compound; space group; functional; short-range HFX fraction αSR (tuned) [%]; second central moment of the Wannier function used in the tuning procedure [Å²]
Ag3AsS4; Pmn21; an optimally tuned hybrid (PBE-based); 24.7; 3.26
fergusonite yttrium orthoniobate; C2/c; an optimally tuned hybrid (PBE-based); 23.8; 1.10
chalcopyrite silver gallium ditelluride; -; an optimally tuned hybrid (PBE-based); 30.3; 3.18